First-principles data

1. SrLaCrO4 in No. 107: r²SCAN+U and HSE06 (remark: signs depend on the cell's orientation) piezoelectric strain coefficient (d15) 4.7 pC/N, piezoelectric strain coefficient (d31) 1.1 pC/N, piezoelectric strain coefficient (d33) -2.5 pC/N
2. Mg2ZnP2 in No. 156: r2SCAN (remark: signs depend on the cell's orientation) piezoelectric strain coefficient (d15) -30.5 pC/N, piezoelectric strain coefficient (d22) 4.2 pC/N, piezoelectric strain coefficient (d31) 7.6 pC/N, piezoelectric strain coefficient (d33) -24.8 pC/N
3. KSbP2Se6 in No. 4: r²SCAN+rVV10 and r²SCAN (remark: signs depend on the cell's orientation) piezoelectric strain coefficient (d14) 7.7 pC/N, piezoelectric strain coefficient (d16) -18.9 pC/N, piezoelectric strain coefficient (d21) -2.1 pC/N, piezoelectric strain coefficient (d22) -19.9 pC/N, piezoelectric strain coefficient (d23) 5.5 pC/N, piezoelectric strain coefficient (d25) 2.3 pC/N
4. RuAsO4 in No. 109: PBEsol+U (remark: signs depend on the cell's orientation) piezoelectric strain coefficient (d15) -1.2 pC/N, piezoelectric strain coefficient (d31) 0.1 pC/N, piezoelectric strain coefficient (d33) -0.2 pC/N